{"compound": "cubic BAs", "space_group": "F-43m", "system": "Cu_i center", "method": "r2SCAN with HSE06 band edges", "(0/+) donor level above the valence band [eV]": 1.79, "donor ionization energy (0/+) [eV]": 0.04}
{"compound": "Mg2TiO4", "space_group": "P4122", "system": "interstitial H", "method": "r2SCAN with HSE06 band edges", "(0/+) donor level above the valence band [eV]": 3.97, "donor ionization energy (0/+) [eV]": 1.26}
{"compound": "Ag3NbS4", "space_group": "P-43m", "system": "Ag_Nb center", "method": "r2SCAN+rVV10 with HSE06 band edges", "remark": "further charges may be stable", "(2-/-) double acceptor level above the valence band [eV]": 1.89, "(2-/-) double acceptor level below the conduction band [eV]": 0.67, "(3-/2-) triple acceptor level above the valence band [eV]": 2.24, "(3-/2-) triple acceptor level below the conduction band [eV]": 0.31}
{"compound": "LiMg4Os2H13", "space_group": "P6_3/mmc", "system": "Li_Mg center, site 4f at 1/3 2/3 0.55", "method": "r2SCAN with HSE06 band edges", "remark": "further charges may be stable", "(-/+) transition level above the valence band [eV]": 1.42, "(-/+) transition level below the conduction band [eV]": 3.17}
{"compound": "HgCdO2", "space_group": "C2/m", "system": "H_i center", "method": "r2SCAN with HSE06 band edges", "remark": "The perfect crystal gains by a distortion that a defect or a carrier set off in another calculation, so it is probably unstable at 0 K, and these numbers are for the undistorted form", "(0/+) donor level above the valence band [eV]": 1.86, "donor ionization energy (0/+) [eV]": 0.07}
{"compound": "PbSnTe2", "space_group": "R-3m", "system": "V_Pb center", "method": "r2SCAN+rVV10 with HSE06 band edges", "acceptor ionization energy (-/0) [eV]": 0.00, "(-/0) acceptor level below the conduction band [eV]": 0.66, "(2-/-) double acceptor level above the valence band [eV]": 0.00, "(2-/-) double acceptor level below the conduction band [eV]": 0.65}
{"compound": "Ag2MgSiTe4", "space_group": "I-42m", "system": "Mg_Ag center", "method": "r2SCAN+rVV10 with HSE06 band edges", "(0/+) donor level above the valence band [eV]": 1.40, "donor ionization energy (0/+) [eV]": 0.03}
{"compound": "In2GeS4", "space_group": "Pnma", "system": "Ge_In center, site 4c at 0.12 0.25 0.64", "method": "r2SCAN with HSE06 band edges", "remark": "further charges may be stable", "(-/+) transition level above the valence band [eV]": 0.80, "(-/+) transition level below the conduction band [eV]": 0.50}
{"compound": "tetragonal LaOF", "space_group": "P4/nmm", "system": "interstitial La", "method": "r2SCAN with HSE06 band edges", "remark": "further charges may be stable", "(2+/3+) triple donor level above the valence band [eV]": 3.51, "(2+/3+) triple donor level below the conduction band [eV]": 2.86}
{"compound": "monoclinic HfO2", "space_group": "P21/c", "system": "Ca on Hf's site next to interstitial F", "method": "PBE0", "remark": "Ca_Hf–F_i(-1) can rearrange into a lower defect; the host may rearrange around Ca_Hf–F_i(-1); Ca_Hf–F_i can rearrange into a lower defect", "(3-/-) transition level above the valence band [eV]": 2.51}
{"compound": "1T-ZrS2", "space_group": "P-3m1", "system": "H_i center", "method": "HSE06", "remark": "further charges may be stable", "(-/+) transition level above the valence band [eV]": 1.64, "(-/+) transition level below the conduction band [eV]": 0.07}
{"compound": "post-perovskite MgGeO3", "space_group": "Cmcm", "system": "Sb_Ge center", "method": "DD-RSH-CAM", "remark": "further charges may be stable", "(-/+) transition level above the valence band [eV]": 5.58, "(-/+) transition level below the conduction band [eV]": 0.66}
{"compound": "rutile TiO2", "system": "As_O center", "method": "HSE06", "(-/+) transition level above the valence band [eV]": 2.94, "(-/+) transition level below the conduction band [eV]": 0.47}
{"compound": "InAsSe3", "space_group": "C2/m", "system": "Sn_In center", "method": "HSE06", "(0/+) donor level above the valence band [eV]": 0.83, "donor ionization energy (0/+) [eV]": 0.05}
{"compound": "Cu2ZnSnSeS3", "space_group": "P1", "system": "V_Sn center", "method": "r2SCAN with HSE06 band edges", "remark": "further charges may be stable", "(+/2+) double donor level above the valence band [eV]": 0.23, "(+/2+) double donor level below the conduction band [eV]": 0.93, "(2-/+) transition level above the valence band [eV]": 0.61, "(2-/+) transition level below the conduction band [eV]": 0.55}
{"compound": "a-O0.6667Si0.3333", "system": "Te_Si center, mean over sites", "method": "r2SCAN", "remark": "the same calculation in HSE06 failed its lab check; a learned potential made the glass", "(+/2+) double donor level above the valence band [eV]": -0.63, "(0/+) donor level above the valence band [eV]": 0.43, "acceptor ionization energy (-/0) [eV]": 4.84}